{"compound": "cubic HfRu (111) on an orthorhombic InSbS3 (001) substrate", "method": "r2SCAN+rVV10", "remark": "this method failed a lab check: work of separation", "ideal work of separation (W_sep) [J/m^2]": 2.81}
{"compound": "monoclinic Rb3AsO3S", "space_group": "P21/m, no. 11", "method": "r2SCAN", "calculated Eg [eV]": 3.91}
{"compound": "monoclinic Pt10NiPd", "space_group": "P2/m, no. 10", "method": "PBEsol", "DOS within ~0.4 eV of EF [states/eV per atom]": 1.143, "spin polarisation near the Fermi level [%]": -4.01, "largest single-site spin moment (m_max) [μ_B]": 0.366}
{"compound": "β-gallium(III) oxide", "space_group": "C2/m, no. 12", "system": "Sn–C defect pair (Sn_Ga–C_O)", "method": "HSE06", "charge-state transition level (-/+) referenced to the VBM [eV]": 3.17, "charge-state transition level (-/+) under the CBM [eV]": 1.01}